Simulation summary

LiSm2IrO6 in P21/c by r²SCAN → hole effective mass at 18° from the a axis 4.3 m_0, hole effective mass at 18 degrees from the direction perpendicular to the ab plane 16 m_0